According to r2SCAN+rVV10 with independent particles and HSE06's gap, tetragonal K2ZnGeS4 (P42/nnm) has a high-frequency dielectric constant ε∞ in the independent-particle approximation of 4.66, a spread in the absorption edge across light polarizations of 0.43 eV, a theoretical maximum solar cell efficiency for a film 500 nm thick of 3.0 % and an α(589 nm) of 0.00 per μm.
At the r2SCAN+rVV10 with independent particles and HSE06's gap level, hexagonal Ca2AgPCl2 (P63/mmc) shows a high-frequency dielectric constant ε∞ in the independent-particle approximation of 5.68, a spread in the absorption edge across light polarizations of 1.75 eV, a theoretical maximum solar cell efficiency for a film 500 nm thick of 28.7 % and an α(589 nm) of 6.65 per μm.